First-principles data

Q: What does HSE06 give for Be<sub>Al</sub> in AlN (remark: further charges may be stable)?
A: The acceptor level (0/−1) above E<sub>v</sub> is 1.02 eV and the acceptor level (0/−1) below E<sub>c</sub> is 4.58 eV.